Calculated properties

r2SCAN meta-GGA predicts that Mn3Pd4Sn in I4/mmm has a magnetic polarization J of 0.43 T and a degree of spin polarisation at the Fermi energy of -12 %. r2SCAN meta-GGA gives Ni5Al3 in Cmmm (at 600 K) a frequency ω at which the normalized cumulative κ_L reaches 50% of 101 cm⁻¹ and a frequency ω at which the normalized cumulative κ_L reaches 90% of 181 cm⁻¹. r2SCAN+rVV10 predicts that Cd2SiO4 in Fddd has an isotropic shear modulus of 46.1 GPa, a polycrystalline Young's modulus E of 124 GPa, an effective isotropic Poisson ratio of 0.347, an elastic constant C11 of 207 GPa, an elastic constant C12 of 75.7 GPa and an elastic constant C13 of 140 GPa. r2SCAN meta-GGA gives CdBi₂Ba₃O₉ in #164 a total solar absorptance of an opaque surface of 84 %, a visible transmittance T_vis at a film thickness of 10 nm of 80 %, a hyperbolic bandwidth of 0.00 eV and an absorptive part ε_2 of the interband dielectric function averaged from 800 to 2500 nm of 1.6.